Simulation summary

Cu₂Mg₂Ca₃P₄ (space group #164), at 600 kelvin / r²SCAN / lattice thermal conductivity 2.7 W m-1 K-1 / monoisotopic lattice thermal conductivity 2.7 W m-1 K-1 / lattice thermal conductivity of a polycrystal with 100 nm grains 2.2 W m-1 K-1 / phonon thermal diffusivity D_ph 1.3 mm²/s / constant-volume heat capacity 2.05 MJ/(m³ K) / heat-capacity-weighted mean anharmonic linewidth relative to frequency (%) 3.0